r2SCAN gives TaNb5Mo4 (space group P4/mmm) an interband ε2 (3 eV) of 20 and an interband ε2 (5 eV) of 21.
an estimate of Ce³⁺'s light (r2SCAN+U ΔSCF and a learned potential's force constants) predicts that Ba2 Cl2 H4 Sr1 (space group I4/mmm) has an estimated Stokes shift of Ce³⁺ of 0.46 eV and an estimated width of each of Ce³⁺'s two emission bands at 300 K of 366 meV.
N12 gives a Co1 Ru1 Sc4(100) slab (space group I422) (6.3 Å film) a work function of 2.49 eV.
SevenNet-l3i5+D3(BJ) (machine-learned potential) gives C2H8CdI2N4Te2 (space group P2_1/c) a volume of 16.9 Å³ per atom.
LDA predicts that an Ag1 As1 O4 Zn1(100) slab (space group I-4) (5.0 Å film) has a theoretical band gap of 2.24 eV.
rVV10 gives a nanosheet of SiP (silicon monophosphide) (space group R3m) (2 layers) a surface electron affinity of 4.58 eV.
r2SCAN predicts that ordered Hf0.5Ti1.5C (space group P-3m1) has a mean interband ε2 from 800 to 2500 nm of 26.
r2SCAN predicts that Au1 Hf2 Zn16 (space group R3m) has a permittivity at 633 nm (ε1) of 5.3 and a permittivity at 633 nm (ε2) of 27.
r2SCAN predicts that Ag5 Mg3 (space group P4/mmm) has a nearest neighbours (Mg–Ag) of 2.83 Å.
r2SCAN gives As1 Cu2 P3 Si2 (space group C2) (at 300 K) a frequency below which heat is carried in 100 nm grains (50%) of 68 cm-1 and a frequency below which heat is carried in 100 nm grains (90%) of 152 cm-1.
the study of doping limits (r2SCAN+rVV10, against HSE06's band edges) gives ordered Hg0.25Zn0.75S (space group Pmn2_1) a n-type doping limit below the conduction-band bottom of 0.33 eV, a p-type doping limit above the valence-band top of -0.24 eV and a lower doping limit of -0.24 eV.
r2SCAN predicts that Al13 La4 (space group C2/m) has an elastic constant (C11) of 136 GPa, an elastic constant (C12) of 38.4 GPa, an elastic constant (C13) of 31.4 GPa, an elastic constant (C22) of 134 GPa, an elastic constant (C23) of 44.8 GPa and an elastic constant (C33) of 103 GPa.
r2SCAN gives YbPdSn2 (space group Cmcm) a plasma frequency of 3.88 eV, a rms Fermi velocity of 5.26 ×10⁵ m/s, a resistivity times mean free path of 17.9 ×10⁻¹⁶ Ω m², a lowest plasma frequency of 3.82 eV, a highest plasma frequency of 3.92 eV and a resistivity times mean free path along best axis of 17.8 ×10⁻¹⁶ Ω m².
r2SCAN predicts that a Cu1 Mg4 O5(110) slab (space group I4/mmm) (6.3 Å film) has a mean distance to the nearest neighbour of 2.063 Å, a distance between the film's outermost nuclei of 4.422 Å and a shortest distance between two atoms of 2.001 Å.
r2SCAN+D4 predicts that 1T-zirconium(IV) telluride (space group P-3m1) has a barrier to sliding of 2.87 meV/Å² and a barrier to sliding, at the harder gap if there are two of 2.87 meV/Å².
r2SCAN gives B2 C1 S1 (space group I-42d) a bulk modulus of 220 GPa.
r2SCAN+rVV10 with HSE06 band edges gives antifluorite Mg2Si(110) on a cubic Si(110) substrate, lattice match 3 a valence offset (film less substrate) of 0.169 eV and a conduction offset (film less substrate) of -0.410 eV. In the lab, Mg2Si on Si shows a Schottky barrier for electrons of 0.52 eV (heavily doped n-type, annealed 300 C, contact resistivity versus doping).
r2SCAN gives Ce1 Na2 S3 (space group C2/m) an electrons per atom (filled shells, Ce 5d) of 2.2, an electrons per atom (filled shells, Ce 4f) of 1.0, a band centre from the valence band top (filled shells, Ce 4f) of -0.41 eV, an electrons per atom (filled shells, S 3p) of 4.8 and a band centre from the valence band top (filled shells, S 3p) of -1.01 eV.
r2SCAN predicts that a Br2 Cd1 Cl2 Rb2(001) slab (space group I4/mmm) (8.4 Å film) has a surface ionization energy of 6.22 eV.
r2SCAN with HSE06 band edges gives Ni substituting for Cu in Cd1 Cu2 Ge1 S2 Te2 (space group C2) a transition level above valence band (+1/0) of 0.55 eV and a transition level below conduction band (+1/0) of 0.49 eV.
HSE06+D3(BJ) predicts that C4H20Cl6Ir2O6 (space group P-1) (+1.6% biaxial strain in the (001) plane, other dimensions held) has a theoretical smallest direct gap of 3.783 eV.
r2SCAN predicts that Lu substituting for Nb in cubic Laves phase NbCo2 (1 in 8) (remark: doubtful: the cells may be in different spin or electronic states, so their differences needn't come from the stated change) has a lattice constant a of 6.811 Å, a mean distance from the doped site to its 16 nearest neighbours of 2.892 Å and a change in volume per atom of 6.287 %.
r2SCAN+SOC predicts that cubic antiperovskite Ca3GeO (space group Pm-3m) (remark: The undoped crystal's own electrons and holes change the coefficient by 10 μV/K or more up to 10¹⁹ per cm³ at 600 K and up to 10¹⁹ at 900 K, and the second set's often at heavier doping and lower temperature too. Those values hang on the gap, and on giving electrons and holes the same relaxation time. r2SCAN usually makes a gap too narrow. HSE06 gives these bands a gap of 0.44 eV) has a undoped Seebeck coefficient (300 K) of -23 μV/K, a undoped Seebeck coefficient (600 K) of 14 μV/K and a undoped Seebeck coefficient (900 K) of 34 μV/K.
r2SCAN gives Ba2 In1 O6 Sc1 (space group Fm-3m) a nearest neighbours (Sc–O) of 2.07 Å, a nearest neighbours (In–O) of 2.13 Å and a nearest neighbours (Ba–O) of 2.97 Å.